{"formula": "Zr2MoGe2", "sg": "P4/mbm", "xc": "PBEsol", "unit cell volume [Å³]": 174.3, "number of formula units Z": 2}